PET-MAD-S 1.6 (machine-learned potential) predicts that cesium cadmium scandium chloride (Cs<sub>4</sub>CdSc<sub>2</sub>Cl<sub>12</sub>) (No. 166) has a volume of the unit cell (hexagonal axes) of 1706 Å³, a number of atoms in the cell of 57 and a volume per atom of 29.94 Å³.